Simulation summary

In₆ZnK in P4/mmm, No. 123 / r2SCAN / volume 27.8 Å³ per atom
BiTlK₂ in Pbcm, No. 57 / r2SCAN+rVV10 / volume 37.5 Å³ per atom
Ta₂Mg₂O₅ in C2/m, No. 12 / r2SCAN / volume 11.0 Å³ per atom
V₂CoHfGe₂ in I4mm, No. 107 / PBEsol / volume 14.7 Å³ per atom
In₃Cu₃SeS₅ in P31m, No. 157 / SOGGA / volume 21.1 Å³ per atom
Ru₂CaGeAs in I4mm, No. 107, (100) biaxial strain, ε = -0.5% / PET-OMat-S (machine-learned potential) / volume 18.3 Å³ per atom
NbHf₃Si₄As₄ in C2/m, No. 12 / r2SCAN / volume 17.3 Å³ per atom
Sr3Rh4Si4 in Immm / r2SCAN / volume 19.9 Å³ per atom